First-principles data

Cu2HfGa (P63/mmc, hexagonal)
functional: r2SCAN meta-GGA
volume-specific absorption cross-section σ_abs/V of a small sphere in H₂O (400–700 nm): 11 μm²/μm³
volume-specific absorption cross-section σ_abs/V of a small sphere in H₂O (700–1350 nm): 5.3 μm²/μm³

AgAlSbS4 (Imma, orthorhombic)
functional: r2SCAN meta-GGA
volume-specific absorption cross-section σ_abs/V of a small sphere in H₂O (400–700 nm): 4.4 μm²/μm³
volume-specific absorption cross-section σ_abs/V of a small sphere in H₂O (700–1350 nm): 3.3 μm²/μm³

Ba2Ga3Si2 (C2/m, monoclinic)
functional: r2SCAN meta-GGA
volume-specific absorption cross-section σ_abs/V of a small sphere in H₂O (400–700 nm): 12 μm²/μm³
volume-specific absorption cross-section σ_abs/V of a small sphere in H₂O (700–1350 nm): 5.0 μm²/μm³

MgNiPt2 (I4/mmm)
functional: r2SCAN meta-GGA
volume-specific absorption cross-section σ_abs/V of a small sphere in H₂O (400–700 nm): 14 μm²/μm³
volume-specific absorption cross-section σ_abs/V of a small sphere in H₂O (700–1350 nm): 4.6 μm²/μm³

W2CoRh (I4/mmm, tetragonal)
functional: r2SCAN meta-GGA
volume-specific absorption cross-section σ_abs/V of a small sphere in H₂O (400–700 nm): 9.0 μm²/μm³
volume-specific absorption cross-section σ_abs/V of a small sphere in H₂O (700–1350 nm): 3.1 μm²/μm³

In5Ga3 (Cmmm)
functional: r2SCAN meta-GGA
volume-specific absorption cross-section σ_abs/V of a small sphere in H₂O (400–700 nm): 2.9 μm²/μm³
volume-specific absorption cross-section σ_abs/V of a small sphere in H₂O (700–1350 nm): 0.72 μm²/μm³

MgPd5Se (P4/mmm, tetragonal)
functional: r2SCAN meta-GGA
volume-specific absorption cross-section σ_abs/V of a small sphere in H₂O (400–700 nm): 18 μm²/μm³
volume-specific absorption cross-section σ_abs/V of a small sphere in H₂O (700–1350 nm): 2.8 μm²/μm³

Ba2YPtO6 (Fm-3m)
functional: r2SCAN meta-GGA
volume-specific absorption cross-section σ_abs/V of a small sphere in H₂O (400–700 nm): 2.7 μm²/μm³
volume-specific absorption cross-section σ_abs/V of a small sphere in H₂O (700–1350 nm): 3.3 μm²/μm³

PdPt8B5 (C2/m, monoclinic)
functional: r2SCAN meta-GGA
volume-specific absorption cross-section σ_abs/V of a small sphere in H₂O (400–700 nm): 14 μm²/μm³
volume-specific absorption cross-section σ_abs/V of a small sphere in H₂O (700–1350 nm): 5.6 μm²/μm³

Sc5Mg2NiPd2 (P4/mbm, tetragonal)
functional: r2SCAN meta-GGA
volume-specific absorption cross-section σ_abs/V of a small sphere in H₂O (400–700 nm): 23 μm²/μm³
volume-specific absorption cross-section σ_abs/V of a small sphere in H₂O (700–1350 nm): 6.1 μm²/μm³

Ba2ThIrO6 (Fm-3m)
functional: r2SCAN meta-GGA
volume-specific absorption cross-section σ_abs/V of a small sphere in H₂O (400–700 nm): 2.3 μm²/μm³
volume-specific absorption cross-section σ_abs/V of a small sphere in H₂O (700–1350 nm): 0.66 μm²/μm³

SrAgBi (Pnma, orthorhombic)
functional: r2SCAN+rVV10
volume-specific absorption cross-section σ_abs/V of a small sphere in H₂O (400–700 nm): 9.3 μm²/μm³
volume-specific absorption cross-section σ_abs/V of a small sphere in H₂O (700–1350 nm): 2.0 μm²/μm³